DFT results

According to r2SCAN+rVV10, C8H24N6NiO4 [P-1] (remark: doubtful) has a hole mass (harmonic mean over directions) of 3.501 m_e.

At the vdW-DF2 level, Se2SnZn [P63mc] shows a mean electron mass of 0.21 m_e.

At the r2SCAN+SOC level, Mo3Nb2Ta [I4/mmm] shows a density of states within about 0.4 eV of the Fermi level of 0.695 states/eV per atom.

According to MACE-MPA-0+D3(BJ) (machine-learned potential), C5H12N2S [P21/c] (at 1 GPa) (remark: without LO-TO splitting) has a top optical phonon of 3197 cm-1.

At the r2SCAN+U+rVV10 shifted to the HSE06 gap level, Br4Na2Ni [Cmmm] shows a refractive index at 589 nm (along a) of 1.81, a refractive index at 589 nm (along b) of 1.83 and a refractive index at 589 nm (along c) of 1.86.

According to r²SCAN, Ag5ZnGa6 [C2/m] has an electrons per atom (filled shells, Ga 4p) of 2.3 and a band centre from the Fermi level (filled shells, Ga 4p) of -3.95 eV.

At the r²SCAN level, the (110) facet of Hf2NiRuSb2 [I-42d] (top layer Hf2NiRuSb2, then Hf2NiRuSb2) shows an outer atoms move out from slab middle (Sb) of 0.16 Å, an outer atoms move out from slab middle (Hf) of -0.12 Å, an outer atoms move out from slab middle (Ni) of -0.18 Å and an outer atoms move out from slab middle (Ru) of -0.13 Å.

According to r2SCAN+U shifted to the HSE06 gap, CoF6NiSr [P-31c] has a refractive index at long wavelengths of 1.48, an electronic permittivity of 2.18, a refractive index at 589 nm of 1.48, a birefringence at long wavelengths of 0.012, a birefringence at 589 nm of 0.013 and a Abbe number of 81.

According to r²SCAN, TaVW4 [P4/mmm] has an interband ε2 (3 eV) of 20 and an interband ε2 (5 eV) of 22.

According to HSE, CaF6Ti [R-3m] has a calculated smallest direct gap of 6.681 eV.

At the r²SCAN level, TaNbVRu [P4mm] shows a reflectance (450 nm) of 55 %, a reflectance (550 nm) of 53 %, a reflectance (633 nm) of 57 % and a reflectance (650 nm) of 58 %.

At the HSE level, Mo2RuNi [Pmmm] (remark: doubtful: it includes the strain energy of another functional's geometry) shows an energy of formation of 0.10 eV/atom.